Calculated properties

Crystal & Space group & Theory & Result \\
\hline
AgSbH$_2$Cl$_8$ & C2/m & r2SCAN+rVV10 & elastic stiffness C44 6.6 GPa; elastic stiffness C55 8.0 GPa; elastic stiffness C66 8.8 GPa; elastic stiffness C15 -0.7 GPa; elastic stiffness C25 -0.6 GPa; elastic stiffness C35 0.3 GPa \\
CsNaO$_8$BrCl & R3m & LDA & average volume per atom 14.7 A^3/atom \\